Computed values

vacancy-ordered double perovskite rubidium hexaiodopalladate(IV), (110) facet, 2 I termination above Rb2PdI2 by r2SCAN+rVV10 → surface formation energy 0.20 J/m^2
Sc2Cu2Sb in P4/mbm by r2SCAN → Sc 3d contribution to N(E_F) in states per eV per Sc atom 0.55, Cu 3d contribution to N(E_F) in states per eV per Cu atom 0.053, Sb 5s contribution to N(E_F) in states per eV per Sb atom 0.009, Sb 5p contribution to N(E_F) in states per eV per Sb atom 0.087
tetragonal CaPb4Te5 in I4/m, no. 87, (110) facet by r2SCAN+rVV10 → surface formation energy 0.43 J/m^2
rhombohedral Ca2Y2Zn3 in R-3m, no. 166 by r2SCAN → unscreened free-carrier plasma energy ħω_p 2.22 eV, smallest principal value of unscreened ħω_p 1.98 eV, lowest plasmon excitation energy 11.78 eV, −ε_1/ε_2 at 633 nm 0.25, fraction of incident sunlight absorbed by an opaque specimen 44 %, daylight transmission at 10 nm thickness 41 %
tetragonal HfCoNi2 in P4/mmm, no. 123 by r2SCAN → local magnetic moment on Hf -0.13 μ_B, local magnetic moment on Co 0.86 μ_B, local magnetic moment on Ni 0.18 μ_B
tetragonal BaPr2ZnS5 in I4/mcm, no. 140 by r2SCAN → √⟨u_c²⟩ of S at 298 K 0.100 Å, S RMS displacement ⊥ c at 298 K 0.104 Å
monoclinic Cs2Sn3Sb2S10 in P21/c, no. 14, at 300 K by r2SCAN+rVV10 → ω at 50% κ_ph accumulation 22 cm-1, ω at 90% κ_ph accumulation 80 cm-1
amorphous Ge37Se46Te17 by r2SCAN with HSE06's shift (remark: a learned potential made the glass) → index of refraction (n) for 1550 nm light 3.147
tetragonal CuGa3As2Te2 in P-4m2, no. 115, F at the Te position, in the growth that favours it most by r2SCAN+rVV10 with HSE06 band edges (remark: further charges may be stable) → defect formation energy of the +1 charge state for E_F at the valence band edge 1.62 eV, defect formation energy of the -1 charge state for E_F at the valence band edge 2.81 eV, defect formation energy of the -2 charge state for E_F at the valence band edge 3.82 eV, defect formation energy of the -3 charge state for E_F at the valence band edge 5.02 eV
cubic LiGa(111)/hexagonal MnAs(10-10) by r2SCAN+rVV10 → ideal work of separation 1.24 J/m^2, shortest interatomic distance across the interface 2.52 Å, work function of LiGa minus that of MnAs -1.70 eV
kesterite Ag2ZnSnTe4, Zn-on-Ag antisite, site 2a at 0 0 0, in the growth that favours it most by r2SCAN+rVV10 with HSE06 band edges → formation energy with the Fermi level at midgap 0.48 eV
YCo3O6 in C2/m, at 300 K by r2SCAN+U → phononic part of the thermal conductivity 32 W/(m K), lattice thermal conductivity κ_pure of isotopically pure material 32 W/(m K), phonon thermal conductivity κ_ph in grains of size 100 nm 20 W/(m K), lattice thermal diffusivity 12 mm²/s, constant-volume heat capacity 2.66 MJ/(m³ K), heat-capacity-weighted relative anharmonic linewidth (% of phonon frequency) 0.50
triclinic IrN2Cl4 in P-1, no. 2 by r2SCAN+rVV10 → absolute local spin moment on Ir including SOC 0.35 μ_B
trigonal BaAl2Ti2O8 in P-3, no. 147 by r2SCAN → Ba RMS displacement per axis at 298 K 0.114 Å, Al RMS displacement per axis at 298 K 0.088 Å, Ti RMS displacement per axis at 298 K 0.086 Å, O RMS displacement per axis at 298 K 0.114 Å
orthorhombic tungsten digermanide (WGe2) in Pnma, no. 62, (103) facet by RPBE → surface formation energy 1.39 J/m^2
orthorhombic CsSmSiS4 in P212121, no. 19, Al at the Si position by r2SCAN+rVV10 with HSE06 band edges (remark: 4f levels left out) → (0/-1) defect level above the top of the valence band 0.96 eV, (0/-1) defect level below the bottom of the conduction band 2.86 eV
trigonal VRu2NbN4 in P3m1, no. 156 by PET-OMat-S (machine-learned potential) → mean atomic volume 10.2 A^3/atom
trigonal Cs2La2SnPbF12 in P3, no. 143 by r2SCAN → electron band mass 0.90 m_0
substitutional Mg on the Ga/In site at the TiN(001)/In0.5Ga0.5As(001) interface, 0.72×10¹⁴ per cm² by r2SCAN (remark: an idealized interface; this method failed its lab check on Si and Ge) → interfacial segregation energy relative to bulk In0.5Ga0.5As -0.49 eV
monoclinic bismuth triselenide (Bi2Se3) in P21/m, no. 11 by HSE06 with spin–orbit coupling → intrinsic carrier conc. (T = 600 K) 1.4e+17 cm^-3, intrinsic carrier conc. (T = 900 K) 2.5e+18 cm^-3
La3Ag2Au4 in C2/m by r2SCAN → ε_2 at 3 eV excluding the intraband (Drude) term 5.0, ε_2 at 5 eV excluding the intraband (Drude) term 6.9
CdAl2 in Fm-3m by PBEsol → mean atomic volume 20.7 A^3/atom
tetragonal La4NbN5 in I4, no. 79 by r2SCAN → ε_2 at 3 eV excluding the intraband (Drude) term 4.0, ε_2 at 5 eV excluding the intraband (Drude) term 8.3
monoclinic TlCaCd4O(OH)6F5 in Pm, no. 6 by r2SCAN+rVV10 → magnetic moment per atom 0.00 μB per atom